Q: What does r2SCAN+rVV10 give for AcCuSb₂ (P4/nmm)?
A: The Bader partial charge averaged over Ac sites is 1.68 e, the Bader partial charge averaged over Cu sites is -0.08 e and the Bader partial charge averaged over Sb sites is -0.80 e.

Task: estimate the DFT-r2SCAN result for LuThPt2 (Amm2).
Answer: Bader partial charge averaged over Lu sites 1.71 e, Bader partial charge averaged over Th sites 1.80 e and Bader partial charge averaged over Pt sites -1.75 e

Task: estimate the DFT-r2SCAN result for ZrTi₂PdO (I4/mcm).
Answer: Bader partial charge averaged over Zr sites 1.51 e, Bader partial charge averaged over Ti sites 1.08 e, Bader partial charge averaged over Pd sites -2.14 e and Bader partial charge averaged over O sites -1.53 e

Task: estimate the r2SCAN+rVV10 result for C₁₉H₁₄ClCuN₃O (P1̄).
Answer: Bader partial charge averaged over N sites -0.88 e, Bader partial charge averaged over H sites 0.07 e, Bader partial charge averaged over Cu sites 1.08 e, Bader partial charge averaged over C sites 0.12 e, Bader partial charge averaged over O sites -1.16 e and Bader partial charge averaged over Cl sites -0.64 e

Task: estimate the DFT-r2SCAN result for KTe₃O₆F (R3̄).
Answer: Bader partial charge averaged over K sites 0.89 e, Bader partial charge averaged over Te sites 2.43 e, Bader partial charge averaged over O sites -1.23 e and Bader partial charge averaged over F sites -0.80 e

Q: What does r2SCAN+rVV10 give for La₅As₄Se (Immm)?
A: The Bader partial charge averaged over La sites is 1.65 e, the Bader partial charge averaged over As sites is -1.72 e and the Bader partial charge averaged over Se sites is -1.39 e.

Task: estimate the r2SCAN+U result for manganese(III) carbonate (P1).
Answer: Bader partial charge averaged over Mn sites 1.89 e, Bader partial charge averaged over C sites 2.40 e and Bader partial charge averaged over O sites -1.22 e

Q: What does r2SCAN+rVV10 give for C11H16O2 (P21)?
A: The Bader partial charge averaged over C sites is 0.17 e, the Bader partial charge averaged over H sites is 0.03 e and the Bader partial charge averaged over O sites is -1.20 e.